Computed values

With r2SCAN, we obtain for TiNbAuZn in Pmmm a Ti 3d partial density of states at the Fermi level per eV per Ti atom of 0.93, a Nb 4d partial density of states at the Fermi level per eV per Nb atom of 1.26, an Au 5d partial density of states at the Fermi level per eV per Au atom of 0.16 and a Zn 3d partial density of states at the Fermi level per eV per Zn atom of 0.022.